Computed values

## AgSSbSe2 in Cmc2_1
r2SCAN results
conventional cell volume: 488.5 Å³
number of atoms in the cell: 20
volume per atom: 24.42 Å³

## Heusler AlRu2Ti
r2SCAN results
unit cell volume: 222.3 Å³
number of formula units Z: 4

## O4SiSn in Cmmm
HSE06 results
volume of the unit cell (12 atoms): 117.7 Å³

## Ga2NiS4 in P-3m1
r2SCAN+rVV10 results
volume of the unit cell: 135.9 Å³
number of atoms in the cell: 7

## C6Pa2Ta3U in P6_3/mcm
r2SCAN results
conventional cell volume: 317.8 Å³
number of formula units Z: 2

## AlInP2 in Pmn2_1
PBEsol results
unit cell volume (8 atoms): 181.9 Å³

## K3NaTe2O6 in P-3
SevenNet-l3i5 (machine-learned potential) results
unit cell volume: 231.5 Å³
number of formula units Z: 1

## Ca2O6PtY in P2_1/c
r2SCAN results
cell volume: 256.8 Å³
number of atoms in the cell: 20

## Ag2CuRu2 in I4/mmm
r2SCAN results
volume of the conventional unit cell: 147.0 Å³
number of atoms in the cell: 10

## defect chalcopyrite Ga2HgS4
r2SCAN+D4 results
cell volume V: 314.6 Å³
number of formula units Z: 2

## Heusler Co2MnSb
PET-OMat-S (machine-learned potential) results
unit cell volume (16 atoms): 216.6 Å³
volume per atom: 13.54 Å³

## Cu2Pt in I4/mmm
PET-OMat-S (machine-learned potential) results
volume of the unit cell (6 atoms): 78.73 Å³
volume per atom: 13.12 Å³

## NiRu5Ti in P4/mmm
PBEsol results
unit cell volume (7 atoms): 97.97 Å³
volume per atom: 14.00 Å³

## AgBiSe3Sn in P2_1/m
r2SCAN+rVV10 results
unit cell volume (12 atoms): 313.9 Å³

## pyrochlore Ge2O7Y2 in Fd-3m
r2SCAN results
volume of the conventional unit cell (Z = 8): 974.2 Å³
volume per atom: 11.07 Å³

## Al2MgSrZn in Imm2
SevenNet-l3i5 (machine-learned potential) results
cell volume: 229.4 Å³
number of formula units Z: 2
volume per atom: 22.94 Å³